PaRu3H [Pm-3m] was studied in r²SCAN, where its DOS(EF) equals 0.66 per eV per atom.

MgNi2H3 [Cmce] was studied in r²SCAN, where its DOS(EF) equals 0.19 per eV per atom.

Within r²SCAN, LaRhCuSn2 [P4/nmm] is found to have a DOS(EF) of 0.47 per eV per atom.

Eu2MgNpO6 [C2/m] was studied in r2SCAN+U, where its DOS(EF) equals 1.00 per eV per atom.

V3Pd5 [Cmmm] was studied in r²SCAN, where its DOS(EF) equals 0.99 per eV per atom.

EuRuOsP2 [I-4m2] was studied in r²SCAN, where its DOS(EF) equals 0.45 per eV per atom.

Pd3AgAu12 [P4/mmm] was studied in r²SCAN, where its DOS(EF) equals 0.35 per eV per atom.

Fe2Pd5Cu [I4/mmm] was studied in r²SCAN, where its DOS(EF) equals 0.33 per eV per atom.

Within r²SCAN, Nb3InC [Cmcm] is found to have a DOS(EF) of 0.52 per eV per atom.

Within r²SCAN, Y4InC2S [P-6m2] is found to have a DOS(EF) of 0.36 per eV per atom.

Ti9Nb4Al11 [Cmmm] was studied in r²SCAN, where its DOS(EF) equals 0.52 per eV per atom.

ordered Ca4As0.5P2.5 [I-4] was studied in r²SCAN, where its DOS(EF) equals 0.77 per eV per atom.

SrNi2Ir [R3m] was studied in r²SCAN, where its DOS(EF) equals 0.70 per eV per atom.

Sr2YIn3 [Cmmm] was studied in r²SCAN, where its DOS(EF) equals 0.49 per eV per atom.

LaRhCu [Imma] was studied in r²SCAN, where its DOS(EF) equals 0.40 per eV per atom.

FeCo3Zn2 [Cmmm] was studied in r²SCAN, where its DOS(EF) equals 0.63 per eV per atom.